Simulation summary

At the GFN1-xTB (tight binding) level, Al3GaP2As2 (Amm2) shows a volume of 21.8 Å³/atom.

At the r2SCAN meta-GGA level, Al2Pt2PdZr3Mg (Amm2, no. 38) shows a volume of 18.1 Å³/atom.

At the DFT (PBEsol) level, Al2GaPdIr2Ta3 (Amm2, no. 38) shows a volume of 15.4 Å³/atom.

According to r2SCAN+rVV10, NbTe4Br (C2/c, no. 15) has a volume of 30.7 Å³/atom.

At the DFT-LDA level, Al4AsSe3 (I4/mmm, no. 139) shows a volume of 18.8 Å³/atom.

According to r2SCAN meta-GGA, IrKCs2O6 (Fm-3m, no. 225) has a volume of 18.3 Å³/atom.

At the N12 level, Hg4CdSe5 (I-4, no. 82) (-1.5% biaxial strain in the (001) plane) shows a volume of 29.1 Å³/atom.

According to r2SCAN meta-GGA, RbLaIn2Cl6 (R3) has a volume of 36.0 Å³/atom.

According to r2SCAN+D3(BJ), NbMo3Se6Te2 (P3m1) (-0.8% biaxial strain in the (0001) plane) has a volume of 21.7 Å³/atom.

According to PET-OMAD-S (machine-learned potential), K2PtC2 (P-3m1) has a volume of 23.3 Å³/atom.

At the HSE12s level, Mo7W (Fm-3m, no. 225) shows a volume of 15.6 Å³/atom.

At the r2SCAN+rVV10 level, La4SbTeS2 (Imma, no. 74) shows a volume of 29.6 Å³/atom.